First-principles data

PET-OMat-S (machine-learned potential) gives Al4SbAs3 [Pmm2] a unit cell volume of 200.8 Å³, a number of formula units Z of 1 and a volume per atom of 25.09 Å³.
vdW-DF gives Ti3GaC [Pm-3m] a cell volume (Z = 1) of 74.85 Å³ and a volume per atom of 14.97 Å³.
HSE06+D3 gives rhombohedral perovskite PrAlO3 a cell volume V (hexagonal axes) of 312.3 Å³ and a number of formula units Z of 6.
LDA gives the barium calcium antimonide Ba2CaSb2 [No. 164] a conventional cell volume (Z = 1) of 190.7 Å³.
PET-OMat-S (machine-learned potential) predicts that Al2Cu [P-3m1] has a unit-cell volume of 43.95 Å³ and a number of formula units Z of 1.
HISS predicts that intermetallic ZnSnBi2 [No. 122] has a unit-cell volume of 545.5 Å³ and a number of formula units Z of 4.
HSE06 predicts that the bismuth selenide Bi2Se3 [No. 11] has a cell volume (Z = 2) of 324.8 Å³.
revPBE gives orthorhombic BeSiN2 [No. 33] a unit cell volume of 137.6 Å³ and a number of formula units Z of 4.
HSEsol predicts that CdCu2SnTe3Se [No. 8] has a cell volume of 446.4 Å³ and a number of formula units Z of 2.
PBEsol gives TaNb3Mo4 [P2/m] a cell volume of 130.3 Å³ and a number of formula units Z of 1.
PBE gives Co [No. 225] a volume of the conventional unit cell (4 atoms) of 43.46 Å³ and a volume per atom of 10.87 Å³.
PET-OMat-S (machine-learned potential) predicts that Pb3STe2 [No. 164] has a unit-cell volume (Z = 1) of 194.7 Å³ and a volume per atom of 32.44 Å³.
r²SCAN+rVV10 gives Bi24NbAs7S48 [No. 1] a conventional cell volume of 2053 Å³ and a number of atoms in the cell of 80.
PBEsol gives Mg2ZrTaN4 [P2/m] a cell volume V of 86.05 Å³, a number of atoms in the cell of 8 and a volume per atom of 10.76 Å³.
PBEsol gives intermetallic ZrNbRu2 [No. 123] a cell volume of 64.55 Å³ and a number of atoms in the cell of 4.
HSE06 gives the tantalum tungsten carbide TaWC [No. 8] a unit cell volume (Z = 6) of 233.0 Å³.